Crystal & Symmetry & Functional & Remark & Result \\
\hline
D022 VNi$_3$ & - & r2SCAN+rVV10 & - & volume of the conventional unit cell 86.07 Å³; number of atoms in the cell 8; volume per atom 10.76 Å³ \\
Mg$_4$PdZn$_3$ & P4/mmm & DFT (r2SCAN) & - & volume of the conventional unit cell 135.1 Å³; number of atoms in the cell 8 \\
Pd2PtBi & Pmma & MS2 & - & volume of the conventional unit cell (Z = 4) 271.8 Å³; volume per atom 16.99 Å³ \\
La$_6$AlPb & P4/mmm & DFT (r2SCAN) & - & volume of the conventional unit cell 255.8 Å³; number of atoms in the cell 8 \\
MgAl & Pm$\bar{3}$m & SevenNet-l3i5 (machine-learned potential) & - & volume of the conventional unit cell (Z = 1) 38.71 Å³; volume per atom 19.36 Å³ \\
Pb2(VO)3(SeO3)5 & Pnma & r2SCAN0 & - & volume of the conventional unit cell (112 atoms) 1636 Å³ \\
La$_4$Bi$_3$Sb & Pm$\bar{3}$m & PET-OMAD-S (machine-learned potential) & - & volume of the conventional unit cell 283.7 Å³; number of formula units Z 1 \\
Ti4Mo2CoNi & I4/mmm & SevenNet-l3i5 (machine-learned potential) & - & volume of the conventional unit cell 232.5 Å³; number of formula units Z 2 \\
MgCdO$_2$ & I$\bar{4}$2d & DFT (r2SCAN) & - & volume of the conventional unit cell 221.4 Å³; number of formula units Z 4; volume per atom 13.84 Å³ \\
Ga$_4$PAsSb$_2$ & R3m & DFT (LDA) & - & volume of the conventional unit cell (hexagonal axes) 583.7 Å³; number of atoms in the cell 24 \\
Sr$_2$TiSnO$_6$ & Fm$\bar{3}$m & DFT (r2SCAN) & - & volume of the conventional unit cell (Z = 4) 508.5 Å³ \\
Ca$_2$ScO$_3$F & P4/nmm & DFT-PBEsol & - & volume of the conventional unit cell 191.0 Å³; number of formula units Z 2 \\
Li2CuN & P6/mmm & DFT (r2SCAN) & - & volume of the conventional unit cell (Z = 1) 42.96 Å³; volume per atom 10.74 Å³ \\
MoCo & P4/mmm & BEEF-vdW & - & volume of the conventional unit cell (2 atoms) 26.07 Å³; volume per atom 13.03 Å³ \\
In$_4$N$_2$PAs & R3m & DFT (r2SCAN) & - & volume of the conventional unit cell (hexagonal axes, Z = 3) 502.3 Å³ \\
In$_2$Cu$_2$Hf$_2$SeS$_5$ & Pm & PET-OMat-S (machine-learned potential) & - & volume of the conventional unit cell 273.7 Å³; number of formula units Z 1; volume per atom 22.81 Å³ \\
ScVRu$_2$ & P4/mmm & DFT (r2SCAN) & - & volume of the conventional unit cell (Z = 1) 58.60 Å³ \\
SrAu$_8$Bi$_3$ & R3m & DFT (r2SCAN) & - & volume of the conventional unit cell (hexagonal axes, 36 atoms) 789.5 Å³ \\
AgAlTe2 & Pm & PET-MAD-S 1.6 (machine-learned potential) & - & volume of the conventional unit cell 445.1 Å³; number of atoms in the cell 16 \\
Al$_3$P$_2$As & Imm2 & PET-OMat-S (machine-learned potential) & - & volume of the conventional unit cell (12 atoms) 260.5 Å³ \\
SrCuCl$_4$ & I4/mcm & hybrid DFT (HSE06) & not the ground state & volume of the conventional unit cell 608.4 Å³; number of atoms in the cell 24 \\
tin dichloride & P$\bar{3}$m1 & HSE06+D3 & - & volume of the conventional unit cell (3 atoms) 87.84 Å³ \\
Zn$_3$Mo$_2$O$_9$ & P2$_1$/m & hybrid DFT (HSE06) & - & volume of the conventional unit cell (Z = 2) 421.1 Å³; volume per atom 15.04 Å³ \\
Ba$_4$SrSn$_5$O$_{15}$ & P4/mmm & rigid-ion Morse (force field) & - & volume of the conventional unit cell 348.1 Å³; number of formula units Z 1 \\
Sc$_4$O$_2$S$_3$ & P6$_3$/mmc & r2SCAN+rVV10 & - & volume of the conventional unit cell (Z = 2) 276.8 Å³; volume per atom 15.38 Å³ \\
NbMo$_2$Se$_2$Te$_4$ & P3m1 & rev-vdW-DF2 & - & volume of the conventional unit cell 231.6 Å³; number of atoms in the cell 9 \\
Ir3Te2 & R32 & DFT (LDA) & - & volume of the conventional unit cell (hexagonal axes, 15 atoms) 293.8 Å³ \\
ordered AuIn$_{0.5}$Al$_{1.5}$ & Fmm2 & MACE-MPA-0 (machine-learned potential) & - & volume of the conventional unit cell 456.2 Å³; number of atoms in the cell 24 \\
GeSeTe & I2$_1$2$_1$2$_1$ & PET-OMat-S (machine-learned potential) & - & volume of the conventional unit cell (Z = 4) 394.5 Å³; volume per atom 32.87 Å³ \\
Zr3CdC & Pm-3m & r2SCAN-L & - & volume of the conventional unit cell 95.41 Å³; number of atoms in the cell 5; volume per atom 19.08 Å³ \\
InPbI$_2$Br & Cm & DFT (LDA) & - & volume of the conventional unit cell (20 atoms) 730.6 Å³ \\
Sn$_2$BiTaO$_6$ & Pmm2 & r2SCAN+rVV10 & - & volume of the conventional unit cell (Z = 1) 160.8 Å³ \\